* Mn2Ni (space group Pnma, orthorhombic): r2SCAN formation energy relative to the convex hull 41 meV atom⁻¹, atomization energy per atom 3.86 eV/atom, DOS at the Fermi level 0.38 per eV per atom, bare electronic specific heat coefficient γ 2.67 mJ/(mol K²), ρ 7.21 g/cm³
* CuAg2Zn3 (space group Cmmm, orthorhombic): r2SCAN formation energy relative to the convex hull 35 meV atom⁻¹, atomization energy per atom 2.39 eV/atom, DOS at the Fermi level 0.22 per eV per atom, bare electronic specific heat coefficient γ 3.06 mJ/(mol K²), ρ 9.07 g/cm³
* CoNiCuGe2 (space group Pmma, orthorhombic): r2SCAN formation energy relative to the convex hull 24 meV atom⁻¹, atomization energy per atom 4.33 eV/atom, DOS at the Fermi level 0.41 per eV per atom, bare electronic specific heat coefficient γ 4.90 mJ/(mol K²), ρ 8.52 g/cm³
* Ag2CuMnO4 (space group P2/m): r2SCAN+U isochoric molar heat capacity at 50 K 34.4 J/(mol K), isochoric molar heat capacity at 100 K 73.6 J/(mol K), isochoric molar heat capacity at 200 K 128.8 J/(mol K), isochoric molar heat capacity at 298 K 158.4 J/(mol K), isochoric molar heat capacity at 600 K 187.2 J/(mol K), isochoric molar heat capacity at 1000 K 195.2 J/(mol K)
* Ni2Al3 with 3 of 8 Ni atoms replaced by Co: r2SCAN volumetric change from elements to compound -2.32 %, formation enthalpy -0.542 eV/atom, energy relative to competing phases 0.039 eV/atom
* Cu8Au2Ga (space group P-1, triclinic): r2SCAN formation energy relative to the convex hull 18 meV atom⁻¹, atomization energy per atom 3.76 eV/atom, DOS at the Fermi level 0.29 per eV per atom, bare electronic specific heat coefficient γ 7.5 mJ/(mol K²), ρ 11.36 g/cm³, formation enthalpy with spin-orbit coupling -0.057 eV/atom
* AcCuO3 (space group Pm-3m, cubic): r2SCAN formation energy relative to the convex hull 0.0 meV atom⁻¹, atomization energy per atom 5.47 eV/atom, DOS at the Fermi level 0.07 per eV per atom, bare electronic specific heat coefficient γ 0.80 mJ/(mol K²), ρ 9.38 g/cm³, formation enthalpy with spin-orbit coupling -2.272 eV/atom
* MnCu7Zn4 (space group P-1, triclinic): r2SCAN formation energy relative to the convex hull 23 meV atom⁻¹, atomization energy per atom 3.11 eV/atom, DOS at the Fermi level 0.27 per eV per atom, bare electronic specific heat coefficient γ 7.6 mJ/(mol K²), ρ 8.50 g/cm³
* Ni5Si3 (space group I4cm, tetragonal): r2SCAN formation energy relative to the convex hull 53 meV atom⁻¹, atomization energy per atom 5.12 eV/atom, DOS at the Fermi level 0.28 per eV per atom, bare electronic specific heat coefficient γ 5.28 mJ/(mol K²), ρ 6.93 g/cm³
* HfNbC2 (space group P4/mmm, tetragonal): PET-OMAD-S (machine-learned potential) entropy (298.15 K) 75.88 J/(mol K)
* Ruddlesden–Popper Sr3V2O7: PBEsol+DMFT electronic specific heat coefficient C_el/T 15.94 mJ/(mol K²)
* Gd3CCl3 (space group I4132, cubic): r2SCAN isochoric molar heat capacity at 50 K 49.7 J/(mol K), isochoric molar heat capacity at 100 K 107.1 J/(mol K), isochoric molar heat capacity at 200 K 149.1 J/(mol K), isochoric molar heat capacity at 298 K 162.4 J/(mol K), isochoric molar heat capacity at 600 K 171.5 J/(mol K), isochoric molar heat capacity at 1000 K 173.6 J/(mol K)